DFT results

- Al2PAs (R3m): DFT (PBEsol) cell volume (hexagonal axes) 259.9 Å³, number of atoms in the cell 12
- Cs1 F6 Rb2 Sc1 (I4/m, no. 87): DFT (PBEsol) unit cell volume (Z = 2) 404.1 Å³
- Ag1 Al1 (Pmma, no. 51): DFT-LDA volume of the conventional unit cell (4 atoms) 62.63 Å³
- K1 Se6 Te2 (R$\bar{3}$m, no. 166): PET-MAD-S 1.6 (machine-learned potential) unit-cell volume (hexagonal axes, 54 atoms) 1862 Å³
- Mn1 Ni1 O6 Sr2 (Fm$\bar{3}$m, no. 225): r2SCAN meta-GGA conventional cell volume 438.8 Å³, number of formula units Z 4
- Cu1 Ni1 S2 (R3m, no. 160): r2SCAN+rVV10 cell volume (hexagonal axes) 182.5 Å³, number of atoms in the cell 12
- CuAu-I-type Ga$_{2}$SbAs: HSEsol unit-cell volume 100.4 Å³, number of formula units Z 1
- periclase (MgO): r2SCAN meta-GGA unit cell volume 74.80 Å³, number of atoms in the cell 8, volume per atom 9.350 Å³
- tetragonal BaC$_{2}$: r2SCAN meta-GGA cell volume (Z = 2) 138.8 Å³
- Bi1 Sb1 Se1 Te2 (Cm, no. 8): PBE+D3(BJ) conventional cell volume 305.4 Å³, number of formula units Z 2
- Cu1 O1 (C2/c, no. 15): r2SCANh volume of the conventional unit cell 633.0 Å³, number of atoms in the cell 64
- N2 W1 Zr1 (Imm2, no. 44): AM05 unit cell volume (Z = 2) 87.21 Å³
- Ca1 Na1 O6 Ta1 Ti1 (Pc, no. 7): r2SCAN meta-GGA cell volume (Z = 2) 228.2 Å³
- Bi1 Ga1 In2 O6 (R3, no. 146): MACE-MPA-0 (machine-learned potential) unit cell volume (hexagonal axes, Z = 3) 391.4 Å³
- rock-salt CaO: PET-MAD-S 1.6 (machine-learned potential) volume of the unit cell 110.5 Å³, number of formula units Z 4, volume per atom 13.81 Å³
- Zr3Ta2Ga3C (Cmcm): r2SCAN meta-GGA unit cell volume 608.0 Å³, number of atoms in the cell 36, volume per atom 16.89 Å³